r²SCAN, with independent particles predicts that ZrTa5C6 [C2/m, #12] has a film extinction coefficient at 193 nm of 2.14 and an index of refraction of the film at 193 nm of 2.12.

r²SCAN+U with the gap of HSE06, with independent particles gives La2NiTiO6 [P2_1/c, #14] a film extinction coefficient at 193 nm of 1.04 and an index of refraction of the film at 193 nm of 2.52.

r²SCAN, with independent particles gives Sc4CoPd3 [Im-3m, #229] a film extinction coefficient at 193 nm of 2.32, an index of refraction of the film at 193 nm of 1.37 and a layer thickness d (OD = 3, λ = 193 nm) of 47 nm.

r²SCAN+rVV10, with independent particles predicts that A7 antimony has a film extinction coefficient at 193 nm of 1.89 and an index of refraction of the film at 193 nm of 0.77.